DFT results

orthorhombic Zr₂Ni₃P₃ in Pnma by PBEsol -> T_c (μ* = 0.10) 0.43 K, T_c (μ* = 0.16) 0.00 K
D022 TaNi₃ by PBEsol + SOC -> T_c (μ* = 0.10) 0.00 K, T_c (μ* = 0.16) 0.00 K
Nb2SnC MAX phase in P63/mmc by r²SCAN -> T_c (μ* = 0.10) 2.1 K, T_c (μ* = 0.16) 0.53 K
C49 HfSi₂ in Cmcm by r²SCAN -> T_c (μ* = 0.10) 0.00 K, T_c (μ* = 0.16) 0.00 K